First-principles data

Within PET-OMAD-S (machine-learned potential), Mg2CdHgTeSe3 in P1, No. 1 is found to have a conventional cell volume of 230.4 Å³ and a number of atoms in the cell of 8.
BeZn2CdTe4 in Pm was studied in HSE06, where its conventional cell volume (Z = 1) equals 229.1 Å³ and its volume per atom equals 28.64 Å³.
Within r2SCAN+rVV10, Ba5IrSb2 in Pnma, No. 62 is found to have a conventional cell volume of 1220 Å³ and a number of formula units Z of 4.
TlMg3Zn8Te12 in P1, No. 1 was studied in HSEsol, where its conventional cell volume (48 atoms) equals 1436 Å³.
Within r2SCAN+rVV10+SOC, ordered Sn0.375Si0.625 in R3m, No. 160 is found to have a conventional cell volume (hexagonal axes, 24 atoms) of 603.4 Å³.
Within revPBE, MgSc2C2 in P-3m1, No. 164 is found to have a conventional cell volume of 68.92 Å³, a number of atoms in the cell of 5 and a volume per atom of 13.78 Å³.
Within MACE-MPA-0 (machine-learned potential), alpha-cadmium sulphate is found to have a conventional cell volume (Z = 2) of 154.1 Å³ and a volume per atom of 12.84 Å³.
KHClI in Pm, No. 6 was studied in r2SCAN, where its conventional cell volume equals 148.4 Å³ and its number of formula units Z equals 1.
Within PW91, ordered Si0.5Sn0.5 in Fm-3m, No. 225 is found to have a conventional cell volume of 185.2 Å³ and a number of atoms in the cell of 8.
Within r2SCAN, U2Nb in P6/mmm is found to have a conventional cell volume (3 atoms) of 57.06 Å³.
UPt2Si2 in I4/mmm was studied in PET-OMat-S (machine-learned potential), where its conventional cell volume (Z = 2) equals 170.0 Å³.
Mo3NbS8 in Pmm2, No. 25 was studied in GFN1-xTB (tight binding), where its conventional cell volume equals 207.8 Å³, its number of atoms in the cell equals 12 and its volume per atom equals 17.32 Å³.
ZrCuGaAl in Pmmm, No. 47 was studied in r2SCAN, where its conventional cell volume equals 64.28 Å³ and its number of formula units Z equals 1.
Within SevenNet-0 (machine-learned potential), Nb3Ni2AgAl15 in Cm, No. 8 is found to have a conventional cell volume (42 atoms) of 667.5 Å³.
Cu2PbAs2 in I-42d was studied in MS2, where its conventional cell volume equals 422.0 Å³, its number of atoms in the cell equals 20 and its volume per atom equals 21.10 Å³.
Within r2SCAN, RbAuO2 in P21/m is found to have a conventional cell volume (8 atoms) of 173.2 Å³.